With r²SCAN, we obtain for YCuSnS₃ (P2₁/m) a static permittivity of 21.

With PBEsol, we obtain for Ag2B2SeS3 (P1) a static permittivity of 10.